Simulation summary

Task: estimate the r²SCAN result for monoclinic Cu3F8 in P21/c.
Answer: rigidity modulus 20.2 GPa, elastic modulus 52.5 GPa, Poisson coefficient 0.30, mass per unit volume 4.43 g/cm^3, inverse volume compressibility 28.8 GPa and A^U 4.9

Q: What does perturbation theory (r²SCAN) give for rhombohedral K4ZnBi2 in R-3m (temperature: 600, bands: hse06, carriers: holes, doping: 19)?
A: The ε∞ (AMSET input) is 5.4.

Task: estimate the r²SCAN result for rhombohedral Zr6RhPt in R-3.
Answer: ωp 3.55 eV, √⟨v_F²⟩ 2.92 ×10⁵ m/s, resistivity–mean free path product (ρλ) 12.2 ×10⁻¹⁶ Ω m², lowest plasma frequency ωp 3.34 eV, maximum Drude plasma frequency 3.64 eV and ρλ along the most favorable axis 11.8 ×10⁻¹⁶ Ω m²

Q: What does r²SCAN+rVV10 give for monoclinic Ag5Sc2Cl12 in C2/m?
A: The electric field gradient (EFG) Vzz at scandium nuclei is -2.31 ×10²¹ V/m², the Sc quadrupolar asymmetry parameter ηQ is 0.30, the Sc quadrupolar coupling magnitude is 12.3 MHz and the highest Sc NQR frequency is 2.61 MHz.

Q: What does PBEsol give for Ti3Mn6Al2Si2 in R-3m (remark: the magnetic order is undecided)?
A: The site magnetic moment (max.) is 1.14 μB, the net magnetization is 0.30 T, the absolute spin polarisation at the Fermi level is 95 % and the E(lowest non-FM order) − E(FM) is 2 meV per magnetic atom.

Task: estimate the r²SCAN result for tetragonal Ni2CuAuN in P4/mmm.
Answer: N_3d(EF) of Ni in states/(eV·Ni atom) 0.86, N_3d(EF) of Cu in states/(eV·Cu atom) 0.073, N_5d(EF) of Au in states/(eV·Au atom) 0.049 and N_2p(EF) of N in states/(eV·N atom) 0.37

Task: estimate the r²SCAN with HSE06 band edges result for Pr vacancy in Pr4Ga2O9 in P21/c (site 4e at 0.17 0.62 0.57, in the growth that favours it most) (remark: further charges may be stable).
Answer: formation energy (EF = Eg/2) 2.89 eV

Task: estimate the HSE06 result for rhombohedral K2PdTe3O12 in R-3m.
Answer: theoretical band gap 3.04 eV